## Pd₄AgAl in P4/mmm
r2SCAN results
unit-cell volume: 89.88 Å³
number of atoms in the cell: 6

## CO₂ in P4₂/mnm
PBEsol+D3(BJ) results
unit cell volume: 87.99 Å³
number of atoms in the cell: 6

## TiRuNi₃In₃ in Amm2
r2SCAN results
volume of the conventional unit cell (Z = 2): 241.4 Å³
volume per atom: 15.09 Å³

## ScZrCN in R3m
r2SCAN results
volume of the unit cell (hexagonal axes, Z = 3): 148.3 Å³

## IrSn8 in P-62m
PET-OMat-S (machine-learned potential) results
unit cell volume (9 atoms): 239.5 Å³

## Ca₂Pd₂Li in Immm
HSE06 results
cell volume: 218.7 Å³
number of formula units Z: 2

## ZrCrN2 in P-6m2
r2SCAN+rVV10 results
volume of the unit cell (4 atoms): 42.67 Å³

## RbCN in Pmmn
PET-MAD-S 1.6+D3(BJ) (machine-learned potential) results
volume of the unit cell: 154.0 Å³
number of formula units Z: 2
volume per atom: 25.66 Å³